With r2SCAN, we obtain for the lithium gadolinium hafnium oxide LiGdHfO<sub>4</sub> (#129) a unit cell volume (14 atoms) of 187.0 Å³.
With HISS, we obtain for ordered Ba<sub>0.875</sub>Ca<sub>0.125</sub>Pb<sub>2</sub> (#6) a unit cell volume of 906.9 Å³ and a number of atoms in the cell of 24.
Calculations on Mg<sub>2</sub>Ge<sub>2</sub>P<sub>3</sub>As (#5) with SCAN0 yield a unit cell volume of 355.1 Å³, a number of atoms in the cell of 16 and a volume per atom of 22.19 Å³.
Calculations on intermetallic HfAu<sub>5</sub> (#189) with PET-OMat-S (machine-learned potential) yield a unit cell volume of 109.0 Å³, a number of atoms in the cell of 6 and a volume per atom of 18.17 Å³.
Calculations on the gallium aluminum antimonide GaAlSb<sub>2</sub> (#156) with PBE yield a unit cell volume of 120.5 Å³, a number of formula units Z of 1 and a volume per atom of 30.12 Å³.
With PET-OMat-S (machine-learned potential), we obtain for intermetallic Ag<sub>2</sub>Au (#71) a unit cell volume (Z = 2) of 106.9 Å³.
With r2SCAN, we obtain for intermetallic Au<sub>12</sub>ZnIn<sub>3</sub> (#25) a unit cell volume of 287.7 Å³, a number of formula units Z of 1 and a volume per atom of 17.98 Å³.
With PBEsol, we obtain for MnIr3Al2 (P-3m1) a unit cell volume (Z = 1) of 80.41 Å³.
Calculations on Cr4TiVC4 (C2/m) with PET-OMat-S (machine-learned potential) yield a unit cell volume (Z = 2) of 196.5 Å³.
Calculations on the scandium oxide Sc<sub>2</sub>O (#186) with HSE06 yield a unit cell volume of 93.09 Å³, a number of formula units Z of 2 and a volume per atom of 15.52 Å³.
Calculations on intermetallic Zr<sub>6</sub>GaBi<sub>2</sub> (#189) with PET-OMAD-S (machine-learned potential) yield a unit cell volume of 199.1 Å³ and a number of formula units Z of 1.
With r2SCAN+rVV10, we obtain for SnWS<sub>2</sub>Se<sub>2</sub> (#164) a unit cell volume (Z = 1) of 131.7 Å³.
Calculations on intermetallic Sr<sub>2</sub>Fe<sub>5</sub>Pt<sub>12</sub> (#166) with r2SCAN yield a unit cell volume (hexagonal axes) of 956.5 Å³, a number of formula units Z of 3 and a volume per atom of 16.78 Å³.
With PET-OMat-S (machine-learned potential), we obtain for Co4Pt2Cu (R-3m) a unit cell volume (hexagonal axes, 21 atoms) of 267.0 Å³.
Calculations on the europium strontium niobium oxide EuSrNb<sub>2</sub>O<sub>7</sub> (#36) with PBE+U yield a unit cell volume of 636.7 Å³ and a number of atoms in the cell of 44.
Calculations on La2TeSeS (P2/m, #10) with SCAN+rVV10 yield a unit cell volume of 338.3 Å³ and a number of formula units Z of 2.
With r2SCAN+D3(BJ), we obtain for the niobium tin platinum sulfide NbSn<sub>2</sub>PtS<sub>8</sub> (#10) a unit cell volume (12 atoms) of 260.1 Å³.
With r2SCAN+D3(BJ), we obtain for β-O (R-3m) a unit cell volume (hexagonal axes) of 104.1 Å³ and a number of atoms in the cell of 6.
Calculations on the potassium manganese fluoride KMnF<sub>4</sub> (#14) with PBE yield a unit cell volume of 186.2 Å³ and a number of formula units Z of 2.
With SCAN, we obtain for ZnCaCN (#129) a unit cell volume (Z = 2) of 98.55 Å³.
Calculations on the silver sodium oxide AgNa<sub>7</sub>O<sub>4</sub> (#166) with MACE-MPA-0 (machine-learned potential) yield a unit cell volume (hexagonal axes) of 752.3 Å³ and a number of formula units Z of 3.
Calculations on the sodium thallium indium chloride NaTl<sub>2</sub>InCl<sub>6</sub> (#87) with r2SCAN+rVV10 yield a unit cell volume of 534.2 Å³ and a number of formula units Z of 2.
With r2SCAN, we obtain for Ga<sub>3</sub>AlCu<sub>4</sub>Ir<sub>4</sub>Zr<sub>4</sub> (#215) a unit cell volume of 248.7 Å³, a number of atoms in the cell of 16 and a volume per atom of 15.54 Å³.
With r2SCAN, we obtain for ordered Mg<sub>0.5</sub>Zn<sub>0.5</sub>F<sub>2</sub> (#65) a unit cell volume (12 atoms) of 134.4 Å³.